triclinic K2GeSe3 (P-1), T = 300 K by r2SCAN+rVV10 → lattice thermal conductivity within one 100 nm grain (a) 0.58 W/(m K), lattice thermal conductivity within one 100 nm grain (b) 0.55 W/(m K), lattice thermal conductivity within one 100 nm grain (c) 0.59 W/(m K)
In7AlP2As6 (Pmm2), N substituting for P (next to 4 In), 1 in 4 by SOGGA11 → substitution energy 1.34 eV
orthorhombic TeO2 (tellurium dioxide) (Fdd2), substitutional chlorine impurity at the oxygen site by HSE → transition level above valence band (+1/0) 2.93 eV, transition level below conduction band (+1/0) 1.47 eV, transition level above valence band (0/-1) 2.94 eV, transition level below conduction band (0/-1) 1.46 eV
orthorhombic Pd4Si (Cmmm) by r²SCAN → states at the Fermi level per eV per atom of its element (Pd 4d) 0.27, states at the Fermi level per eV per atom of its element (Si 3p) 0.28
hexagonal Sr2Ag2SbP (P-6m2), T = 600 K by r2SCAN+rVV10 → median free path (heat carriers) 7.7 nm, median speed (heat carriers) 2.1 km/s, median lifetime (heat carriers) 3.6 ps
Zr9Co7In14 (Fm-3m) by r2SCAN+DMFT at 600 K with a fixed double counting → daylight transmittance of a metal's 10 nm film by DMFT 16 %, paramagnet's gap in DMFT's optics 0.0 eV, weight of the conductivity under 0.5 eV by DMFT, as a share of the bands' 111 %, absorption coefficient at 5000 nm by DMFT 20.1 per μm, reflectance at 5000 nm by DMFT 78 %, solar absorptance of a flat surface by DMFT 42 %
tetragonal GaN (gallium nitride) (P42/mnm) by DD-r2SCANH with spin-orbit coupling → calculated band gap 3.66 eV [measured: GaN (P63mc): band gap = 3.36 eV (bulk)]
tetragonal Ru5OsAl7 (I4mm) by r²SCAN → root-mean-square Fermi velocity 5.07 10⁵ m/s, plasma frequency along a 6.57 eV, plasma frequency along b 6.57 eV, plasma frequency along c 2.81 eV
CsMn3O6 (C2) by r2SCAN+U → mean electron mass 2.80 electron masses
Mn2Pd3In (Cmmm) by r²SCAN → density 9.59 g/cm³
HfTiN2 (R-3m) by isotropic Eliashberg theory in r2SCAN → superconducting temperature by isotropic Eliashberg theory 10.5 K
tetragonal germanium arsenide (110) surface by r²SCAN → work function 4.47 eV